Simulation summary

## Cu2Se2SnTe2Zn [Fmm2, No. 42]
DFT (PBEsol) results
V/N: 25.3 Å^3/atom

## BiInSe3 [R3m, No. 160]
vdW-DF3-opt2 results
V/N: 27.0 Å^3/atom

## Sc2Te [Immm, No. 71]
DFT (r2SCAN) results
D(EF): 0.56 per eV per atom

## AsO6SrTa [P312, No. 149]
DFT (r2SCAN) results
shear modulus μ: 51.0 GPa
modulus of elasticity: 133 GPa
Poisson ratio: 0.30
calculated density: 6.00 g/cm³
B: 99.5 GPa
universal anisotropy: 1.4

## BaOSr2(111) surface [Fd-3m, No. 227], outermost layer half a plane of Sr, subsurface Ba
r2SCAN+rVV10 results
outward displacement of the outermost Sr atoms relative to the slab centre: -0.16 Å

## In3Sn8Sr3 [Immm, No. 71]
DFT (r2SCAN) results
E_f: -0.29 eV per atom

## Gd3NaO14Sb2Ti2 [C2/m, No. 12]
DFT (r2SCAN) results
energy above the convex hull: 0.0 meV/atom
E_coh: 5.99 eV per atom
calculated density: 6.49 g/cm³
ΔHf (incl. SOC): -2.922 eV per atom

## Al3Ga3La2 [Pm, No. 6]
DFT (r2SCAN) results
V/N: 22.0 Å^3/atom

## Ni2SeTe [Amm2, No. 38]
DFT (r2SCAN) results
D(EF): 0.52 per eV per atom

## BiClPo [P3m1, No. 156]
hybrid DFT (HSE06) results
theoretical band gap: 1.34 eV

## AsK2Pd3 [R-3m, No. 166]
DFT (r2SCAN) results
R(450 nm): 42 %
R(550 nm): 41 %
R(633 nm): 39 %
R(650 nm): 40 %

## Mo2O11Sb2 [R-3m, No. 166], conduction electrons
HSE06 with spin–orbit coupling results
S (300 K, doping 1e+18 cm⁻³): -542 μV/K
S (300 K, doping 1e+19 cm⁻³): -344 μV/K
S (300 K, doping 1e+20 cm⁻³): -149 μV/K
S (300 K, doping 1e+21 cm⁻³): -46 μV/K